Task: estimate the r²SCAN result for BaMg2Ge in P4/nmm.
Answer: abs. cross section per particle volume (small sphere in water, 400–700 nm) 13 μm²/μm³ and abs. cross section per particle volume (small sphere in water, 700–1350 nm) 5.8 μm²/μm³

Q: What does r²SCAN give for tungsten molybdenum boride (W2MoB) in Cmcm, no. 63?
A: The abs. cross section per particle volume (small sphere in water, 400–700 nm) is 10 μm²/μm³ and the abs. cross section per particle volume (small sphere in water, 700–1350 nm) is 3.8 μm²/μm³.

Q: What does r²SCAN give for scandium rhodium phosphide (Sc2Rh6P) in Fm-3m, no. 225?
A: The abs. cross section per particle volume (small sphere in water, 400–700 nm) is 12 μm²/μm³ and the abs. cross section per particle volume (small sphere in water, 700–1350 nm) is 4.7 μm²/μm³.

Task: estimate the r²SCAN result for Nb4FeP in P4/mcc.
Answer: abs. cross section per particle volume (small sphere in water, 400–700 nm) 10 μm²/μm³ and abs. cross section per particle volume (small sphere in water, 700–1350 nm) 3.5 μm²/μm³